Calculated properties

When F-43m CuBr(110) on F-43m CdS(110) is calculated with r2SCAN+rVV10 with HSE06 band edges (remark: not checked against measurements), the ΔEv (CuBr relative to CdS) is 0.96 eV and the ΔEc (CuBr relative to CdS) is 1.04 eV.
When Ni3Co2Fe5 [C2/m, #12] is calculated with r2SCAN meta-GGA, the E_f is -0.09 eV per atom.